Simulation summary

Calculations on Ca₂PI (space group No. 164) with PET-OMat-S (machine-learned potential) yield a unit cell volume (4 atoms) of 123.4 Å³.
With DFT-PBEsol, we obtain for BaZnSeTe (space group No. 160) a unit cell volume (hexagonal axes) of 349.3 Å³ and a number of atoms in the cell of 12.
Calculations on Cd₂ZnSe₂Te (space group No. 71) with DFT (LDA) yield a unit cell volume of 263.6 Å³ and a number of formula units Z of 2.
Calculations on Ag₆ZrSnSe₈ (space group No. 38) with DFT (r2SCAN) yield a unit cell volume of 873.9 Å³ and a number of formula units Z of 2.